Compound	Symmetry	System	Method	Result
FeCs4O3	P-1, triclinic	at 300 K	r2SCAN+U+rVV10	lattice thermal conductivity along the a axis 0.66 W/(m·K); b-direction phonon thermal conductivity kph 0.64 W/(m·K); κL,c 0.55 W/(m·K)
CdC2O4	P21/c	at 300 K	r²SCAN	lattice contribution to the thermal conductivity 3.5 W/(m·K); κL at 100 nm grain size 2.7 W/(m·K); isochoric heat capacity per unit volume 2.16 MJ/(m³ K)
MoDyB4	Pbam, orthorhombic	at 600 K	r²SCAN	lattice thermal conductivity along the a axis 12 W/(m·K); b-direction phonon thermal conductivity kph 11 W/(m·K); κL,c 15 W/(m·K)
Au2Sr4BaO8	I4/mmm, tetragonal	at 300 K	r²SCAN	lattice thermal conductivity along the a axis 3.8 W/(m·K); b-direction phonon thermal conductivity kph 3.8 W/(m·K); κL,c 4.6 W/(m·K)
melilite-type Be2La2GeO7	-	at 300 K	r²SCAN	lattice contribution to the thermal conductivity 6.9 W/(m·K); isotopically pure lattice thermal conductivity 6.9 W/(m·K); κL at 100 nm grain size 3.8 W/(m·K); phonon thermal diffusivity Dph 2.8 mm²/s; isochoric heat capacity per unit volume 2.41 MJ/(m³ K); specific-heat-weighted anharmonic phonon linewidth in percent of frequency 2.0
GaMgF5	C2221, orthorhombic	at 300 K	r²SCAN	lattice thermal conductivity along the a axis 5.6 W/(m·K); b-direction phonon thermal conductivity kph 5.3 W/(m·K); κL,c 7.0 W/(m·K)
AlBa3O4	Pnma, orthorhombic	at 300 K	r²SCAN	lattice contribution to the thermal conductivity 1.5 W/(m·K); isotopically pure lattice thermal conductivity 1.5 W/(m·K); κL at 100 nm grain size 1.2 W/(m·K); phonon thermal diffusivity Dph 0.87 mm²/s; isochoric heat capacity per unit volume 1.76 MJ/(m³ K); specific-heat-weighted anharmonic phonon linewidth in percent of frequency 4.0
Ta2BaO6	C2/m, monoclinic	at 600 K	r²SCAN	lattice contribution to the thermal conductivity 2.5 W/(m·K); isotopically pure lattice thermal conductivity 2.6 W/(m·K); κL at 100 nm grain size 2.0 W/(m·K); phonon thermal diffusivity Dph 1.0 mm²/s; isochoric heat capacity per unit volume 2.44 MJ/(m³ K); specific-heat-weighted anharmonic phonon linewidth in percent of frequency 5.2
AuS	C2/m, monoclinic	at 300 K	r2SCAN+rVV10	lattice contribution to the thermal conductivity 13 W/(m·K); isotopically pure lattice thermal conductivity 13 W/(m·K); κL at 100 nm grain size 8.3 W/(m·K); phonon thermal diffusivity Dph 7.7 mm²/s; isochoric heat capacity per unit volume 1.74 MJ/(m³ K); specific-heat-weighted anharmonic phonon linewidth in percent of frequency 0.61
CrAlBi2O6	R3, rhombohedral	at 600 K	r2SCAN+U	lattice thermal conductivity along the a axis 2.4 W/(m·K); b-direction phonon thermal conductivity kph 2.4 W/(m·K); κL,c 2.5 W/(m·K)
SbO5As	P212121, orthorhombic	at 300 K	r²SCAN	lattice thermal conductivity along the a axis 9.4 W/(m·K); b-direction phonon thermal conductivity kph 3.8 W/(m·K); κL,c 5.1 W/(m·K)
GdSF	P4/nmm, tetragonal	at 300 K	r²SCAN	lattice contribution to the thermal conductivity 5.1 W/(m·K); isotopically pure lattice thermal conductivity 5.1 W/(m·K); κL at 100 nm grain size 3.6 W/(m·K); phonon thermal diffusivity Dph 2.3 mm²/s; isochoric heat capacity per unit volume 2.24 MJ/(m³ K); specific-heat-weighted anharmonic phonon linewidth in percent of frequency 2.3